Simulation summary

Crystal; Functional; Work of separation (WoS) [J/m^2]; Shortest distance across the interface [Å]; Interface dipole barrier [eV]
I41/amd NbBO4 (110) deposited on R-3m B6O (10-11); r²SCAN+rVV10; 3.14; 1.47; 0.06
R-3m RbNdSe2 (0001) deposited on R3m MoS2 (0001); r²SCAN+rVV10; 0.306; 3.45; -2.82